Computed values

BaSr$_3$Zr$_4$O$_{12}$ (I4mm) / r2SCAN+rVV10 / magnetic moment 0.00 Bohr magnetons per atom
KCeNpS$_4$ (Imma) / r2SCAN+rVV10 / magnetic moment 0.57 Bohr magnetons per atom